Simulation summary

crystal  symmetry  theory  result
BaLaAu<sub>2</sub>Zn<sub>2</sub>  P-3m1  r2SCAN  unit cell volume (Z = 1) 154.1 Å³
Cs<sub>3</sub>CoFeO<sub>5</sub>  C222<sub>1</sub>  r2SCAN+U  unit cell volume 826.4 Å³; number of formula units Z 4
half-Heusler MgCuSb  -  r2SCAN  unit cell volume 237.0 Å³; number of formula units Z 4; volume per atom 19.75 Å³
TaMnB  Cmcm  r2SCAN  unit cell volume (Z = 4) 146.0 Å³
Cu<sub>3</sub>Zn<sub>3</sub>In  P2<sub>1</sub>/m  r2SCAN  unit cell volume (70 atoms) 1007 Å³; volume per atom 14.39 Å³
CoTa<sub>4</sub>S<sub>8</sub>  P6<sub>3</sub>/mmc  r2SCAN  unit cell volume (Z = 2) 461.8 Å³; volume per atom 17.76 Å³
Ti<sub>4</sub>CrWN<sub>6</sub>  C2/m  PBE  unit cell volume 229.8 Å³; number of atoms in the cell 24
AuCu<sub>2</sub>SiS<sub>4</sub>  I-42m  PBEsol  unit cell volume (Z = 2) 289.4 Å³; volume per atom 18.09 Å³
KSr<sub>2</sub>ScSe<sub>4</sub>  Cmmm  r2SCAN  unit cell volume 458.2 Å³; number of atoms in the cell 16
AgHg2AlSe4  I-42m  r2SCAN+rVV10  unit cell volume (Z = 2) 425.1 Å³
Fe<sub>4</sub>Co<sub>3</sub>Mn  I4/mmm  PBEsol  unit cell volume 175.6 Å³; number of atoms in the cell 16
Ta<sub>4</sub>RhFe<sub>3</sub>  P4/mmm  PBEsol  unit cell volume 115.3 Å³; number of formula units Z 1; volume per atom 14.42 Å³
RbTaN<sub>2</sub>  P4/nmm  r2SCAN+rVV10  unit cell volume 141.7 Å³; number of atoms in the cell 8
SrNiGaGe<sub>2</sub>  I4mm  MACE-MPA-0 (machine-learned potential)  unit cell volume 195.5 Å³; number of atoms in the cell 10; volume per atom 19.55 Å³
TaWNb<sub>2</sub>P<sub>4</sub>  Amm2  AM05  unit cell volume (Z = 2) 242.1 Å³
TiSiC2  P-4m2  MACE-MPA-0 (machine-learned potential)  unit cell volume (4 atoms) 46.24 Å³